At the HSE06 level, C at the O position in o'-diphosphorus pentoxide (crystallographic site 8d, x/a = 0.13, y/b = 0.0, z/c = 0.29) shows an E(+/2+) - E_VBM of 0.56 eV, an E_CBM - E(+/2+) of 6.88 eV, an E(0/+) - E_VBM of 2.85 eV, an E_CBM - E(0/+) of 4.59 eV, an E(−/0) - E_VBM of 4.56 eV and an E_CBM - E(−/0) of 2.87 eV.